Ru3Ge [Fm-3m], in the unit cell of Fe3Ge by WC => density of electronic states g(E) within roughly 0.2 eV on either side of the Fermi level 1.383 states/eV per atom, average electron speed at the Fermi level 2.363 10⁵ m/s, largest single-site spin moment (m_max) 0.000 μB
LiTlMoCl6 [C2] by r2SCAN+U+rVV10 => mean Li Bader volume 3.5 Å^3, mean Tl Bader volume 31.8 Å^3, mean Mo Bader volume 12.5 Å^3, mean Cl Bader volume 31.2 Å^3
Y3RhPt2AlSn2 [Amm2] by DFT (r2SCAN) => formation energy from the elements -1.13 eV per atom
glassy Hf16.67Si16.67O66.67, fluorine atom occupying an oxygen site (FO), arithmetic mean over sites by hybrid DFT (HSE06) (remark: this method missed its lab check; a learned potential made the glass; only 1 of 6 sites gave a value) => vertical level position in the gap measured from EV, charge change 0 to -1 5.91 eV, vertical charge transition level below the CBM, charge 0 to -1 0.13 eV